orthorhombic intermetallic Nb14IrPd in Cmmm by r2SCAN → electrons per atom (filled shells, Nb 4d) 4.2, band centre from the Fermi level (filled shells, Nb 4d) -1.85 eV, electrons per atom (filled shells, Ir 5d) 7.8, band centre from the Fermi level (filled shells, Ir 5d) -3.55 eV, electrons per atom (filled shells, Pd 4d) 9.1, band centre from the Fermi level (filled shells, Pd 4d) -4.06 eV
cubic thulium osmium germanide Tm4Os7Ge6 in Im-3m by r2SCAN → electrons per atom (filled shells, Ge 4p) 2.8, band centre from the Fermi level (filled shells, Ge 4p) -3.49 eV
orthorhombic strontium zinc germanide Sr3Zn4Ge4 in Immm by r2SCAN → electrons per atom (filled shells, Zn 3d) 10, band centre from the Fermi level (filled shells, Zn 3d) -7.74 eV, electrons per atom (filled shells, Ge 4s) 1.7, band centre from the Fermi level (filled shells, Ge 4s) -8.77 eV, electrons per atom (filled shells, Ge 4p) 4.0, band centre from the Fermi level (filled shells, Ge 4p) -2.62 eV
orthorhombic intermetallic Y6Au5Sn in Cmmm by r2SCAN → electrons per atom (filled shells, Sn 5p) 3.3, band centre from the Fermi level (filled shells, Sn 5p) -2.46 eV
monoclinic Sc6Ge2PS3 in C2/m by r2SCAN → electrons per atom (filled shells, P 3p) 4.1, band centre from the Fermi level (filled shells, P 3p) -3.31 eV, electrons per atom (filled shells, S 3p) 4.8, band centre from the Fermi level (filled shells, S 3p) -4.96 eV
tetragonal calcium ruthenium zinc carbide CaRu2Zn2C in P4/mmm by r2SCAN → electrons per atom (filled shells, Ru 4d) 7.5, band centre from the Fermi level (filled shells, Ru 4d) -2.42 eV, electrons per atom (filled shells, Zn 3d) 10, band centre from the Fermi level (filled shells, Zn 3d) -7.20 eV, electrons per atom (filled shells, C 2p) 3.2, band centre from the Fermi level (filled shells, C 2p) -4.43 eV
TlInS2 in C2/c by r2SCAN+rVV10 → electrons per atom (filled shells, Tl 6s) 1.9, band centre from the valence band top (filled shells, Tl 6s) -4.21 eV, electrons per atom (filled shells, Tl 6p) 0.8, electrons per atom (filled shells, In 5s) 0.9, band centre from the valence band top (filled shells, In 5s) -6.40 eV, electrons per atom (filled shells, In 5p) 1.5
rhombohedral barium lanthanum niobium oxide Ba3LaNb3O12 in R3m by r2SCAN → electrons per atom (filled shells, Nb 4d) 2.6, band centre from the valence band top (filled shells, Nb 4d) -3.26 eV, electrons per atom (filled shells, O 2p) 5.0, band centre from the valence band top (filled shells, O 2p) -1.85 eV